Computed values

Within r2SCAN+rVV10, GaS [R3m] is found to have a bulk modulus K of 36 GPa. When GaS (P63/mmc) is measured, the bulk modulus is 37 GPa. MgAlPSe [R3m, no. 160] was studied in PET-OMat-S (machine-learned potential), where its bulk modulus K equals 60 GPa.